Simulation summary

Calculations on PdAgAuSn2 [P4/nmm] with r²SCAN yield an unscreened plasma frequency of 5.46 eV, a r.m.s. Fermi speed of 8.09 ×10⁵ m/s, a resistivity–mean free path product (ρλ) of 14.2 ×10⁻¹⁶ Ω m², a minimum plasma energy ħω_p of 5.44 eV, a largest principal plasma frequency of 5.50 eV and a ρ_0λ along the best axis of 13.8 ×10⁻¹⁶ Ω m².
With r²SCAN, we obtain for BaMgInGe2 [I-4m2] an unscreened plasma frequency of 4.06 eV, a r.m.s. Fermi speed of 6.98 ×10⁵ m/s, a resistivity–mean free path product (ρλ) of 22.5 ×10⁻¹⁶ Ω m², a minimum plasma energy ħω_p of 2.81 eV, a largest principal plasma frequency of 5.80 eV and a ρ_0λ along the best axis of 11.6 ×10⁻¹⁶ Ω m².
Calculations on the barium silver arsenide Ba3Ag4As4 [#71] with r²SCAN+rVV10 yield an unscreened plasma frequency of 1.49 eV, a r.m.s. Fermi speed of 4.13 ×10⁵ m/s, a resistivity–mean free path product (ρλ) of 99.5 ×10⁻¹⁶ Ω m², a minimum plasma energy ħω_p of 0.26 eV, a largest principal plasma frequency of 2.01 eV and a ρ_0λ along the best axis of 57.0 ×10⁻¹⁶ Ω m².
With r²SCAN, we obtain for intermetallic La5In3 [#140] an unscreened plasma frequency of 1.95 eV, a r.m.s. Fermi speed of 2.46 ×10⁵ m/s, a resistivity–mean free path product (ρλ) of 36.1 ×10⁻¹⁶ Ω m², a minimum plasma energy ħω_p of 1.49 eV, a largest principal plasma frequency of 2.64 eV and a ρ_0λ along the best axis of 22.9 ×10⁻¹⁶ Ω m².
With r²SCAN, we obtain for intermetallic BaCa2LaCo [#123] an unscreened plasma frequency of 1.82 eV, a r.m.s. Fermi speed of 2.94 ×10⁵ m/s, a resistivity–mean free path product (ρλ) of 45.7 ×10⁻¹⁶ Ω m², a minimum plasma energy ħω_p of 1.07 eV, a largest principal plasma frequency of 2.09 eV and a ρ_0λ along the best axis of 35.1 ×10⁻¹⁶ Ω m².
Calculations on intermetallic ScZrNiCu [#38] with r²SCAN yield an unscreened plasma frequency of 3.21 eV, a r.m.s. Fermi speed of 3.00 ×10⁵ m/s, a resistivity–mean free path product (ρλ) of 15.5 ×10⁻¹⁶ Ω m², a minimum plasma energy ħω_p of 2.92 eV, a largest principal plasma frequency of 3.49 eV and a ρ_0λ along the best axis of 12.9 ×10⁻¹⁶ Ω m².
Calculations on the scandium nitride Sc2N [#186] with r²SCAN yield an unscreened plasma frequency of 2.28 eV, a r.m.s. Fermi speed of 3.00 ×10⁵ m/s, a resistivity–mean free path product (ρλ) of 29.1 ×10⁻¹⁶ Ω m², a minimum plasma energy ħω_p of 0.39 eV, a largest principal plasma frequency of 2.78 eV and a ρ_0λ along the best axis of 19.6 ×10⁻¹⁶ Ω m².
Calculations on intermetallic Li2Ba2Cd [#71] with r²SCAN yield an unscreened plasma frequency of 2.42 eV, a r.m.s. Fermi speed of 3.57 ×10⁵ m/s, a resistivity–mean free path product (ρλ) of 32.0 ×10⁻¹⁶ Ω m², a minimum plasma energy ħω_p of 2.13 eV, a largest principal plasma frequency of 2.72 eV and a ρ_0λ along the best axis of 27.8 ×10⁻¹⁶ Ω m².